Computed values

Formula, Space group, System, measured, Method, Average phonon thermal conductivity at room temperature from Boltzmann transport with an ML potential [W m-1 K-1], "Largest principal value of the lattice thermal conductivity tensor at room temperature (machine learning interatomic potential, phonon BTE) [W m-1 K-1]", Lowest principal lattice thermal conductivity (LTC) at room temperature from a phonon BTE calculation with a machine learning potential (MLP) [W m-1 K-1], "Ratio of κL along the most conductive direction to that along the least conductive at room temperature (Boltzmann transport, ML interatomic potential)", Directionally averaged lattice thermal conductivity κL of the isotopically pure crystal at room temperature from the phonon BTE with an ML potential [W m-1 K-1], Mean frequency-normalised phonon linewidth at room temperature from MLIP-based Boltzmann transport [%]
zinc blende aluminium nitride, -, "temperature: 300, grain: 20", "AlN (hexagonal, P63mc): thermal conductivity 285 W/(m K)", "Boltzmann equation in PET-MAD, on a structure that the potential relaxed and DFT didn't", 289.11, 289.11, 289.11, 1.00, 289.47, 0.18
Cs4SnSeS3, P-43n, temperature: 300, -, "Boltzmann equation in PET-MAD, on a structure that the potential relaxed and DFT didn't", 0.42, 0.42, 0.42, 1.00, 0.42, 6.96